Calculated properties

r2SCAN+rVV10 gives Zn8Se3S5 (I-43m) a density of 4.67 g/cm³ and a cohesive energy of 3.22 eV/atom.
AM05 gives Ti4CdAu (Pmmn) a density of states within about 0.4 eV of the Fermi level of 0.912 states/eV per atom.